Computed values

[v2-sregTM] orthorhombic GaAlNBi [Pmn2₁], +3.6% isotropic strain within the (010) plane: mean density of states in a window of roughly ±0.2 eV centred on E_F = 0.310 states/eV per atom
[optB88-vdW+SOC] Ti2Co3Al [P4/mmm]: mean density of states in a window of roughly ±0.2 eV centred on E_F = 0.766 states/eV per atom, maximum local spin moment = 0.862 Bohr magnetons, largest absolute orbital contribution to an atom's magnetic moment = 0.026 Bohr magnetons